According to DFT-HSE06, hcp Hf [P63/mmc, #194] (-1% biaxial strain in the (10-10) plane) has a lowest optical phonon at the zone centre (negative if imaginary) of 74.52 cm⁻¹.
At the r2SCAN+rVV10 level, the lithium lead thorium selenide Li2PbThSe4 [P2/m, #10] shows a mean Bader basin volume (Li) of 4.2 Å³, a mean Bader basin volume (Pb) of 24.5 Å³, a mean Bader basin volume (Th) of 22.0 Å³ and a mean Bader basin volume (Se) of 36.4 Å³.
According to DFT-r2SCAN, the copper scandium nitride CuSc4N3 [P63/mmc, #194] has a site moments (Cu) of 0.13 μB.
According to PET-MAD-S 1.6 (machine-learned potential), the yttrium scandium selenide YScSe2 [R-3m, #166] has a lowest optical phonon at the zone centre (negative if imaginary) of 106.2 cm⁻¹.
At the DFT-r2SCAN level, a Sb_Nb center in a-Nb2O5 (mean over sites) (remark: the same calculation in HSE06 failed its lab check; a learned potential made the glass) shows a transition level above valence band (+1/0) of 0.22 eV, a transition level above valence band (0/-1) of 3.10 eV, a transition level above valence band (-1/-2) of 1.63 eV and a transition level above valence band (0/-2) of 2.36 eV.
At the r2SCAN+rVV10 level, a film of NaCl-type ErAs(100) on cubic CaSe(100) shows a shortest distance across of 2.91 Å and an interface dipole of 0.895 eV.
According to r2SCAN+U, Cu8 Nb1 O24 Os4 Ta3 [R-3, #148] has a formation energy of -1.63 eV/atom.
At the Boltzmann equation in r2SCAN level, ZnAlSbTe [R3m] shows a share of the lattice thermal conductivity that is tunnelling between modes at 300 K by the Boltzmann equation in r2SCAN of 0.26 %, a ratio of the best direction's lattice thermal conductivity to the worst's at 300 K by the Boltzmann equation in r2SCAN of 1.11, a lattice thermal conductivity in its worst direction at 300 K by the Boltzmann equation in r2SCAN of 14.43 W/(m K), a mean width of the phonons, as a share of their frequency, in r2SCAN at 300 K of 0.7 % and a mean lattice thermal conductivity at 300 K by the Boltzmann equation in r2SCAN of 15.51 W/(m K).
At the r2SCAN+rVV10 level, La4PNSe2 [P2/m] shows an interband ε2 (3 eV) of 4.2 and an interband ε2 (5 eV) of 7.2.
According to DFT-r2SCAN, La2Ni12P7 [P-6] has an interband ε2 (3 eV) of 11 and an interband ε2 (5 eV) of 8.6.
At the DFT-r2SCAN level, the yttrium silver selenide YAgSe2 [P-421m, #113] shows a largest Pockels coefficient of 0.15 pm/V, a largest n3r of 3.21 pm/V and a largest n3r over the permittivity along the field of 0.19 pm/V.
At the DFT-r2SCAN level, the lithium protactinium titanium selenide Li3Pa2TiSe6 [C2/m, #12] shows a states at Fermi level with spin-orbit coupling of 0.35 per eV per atom.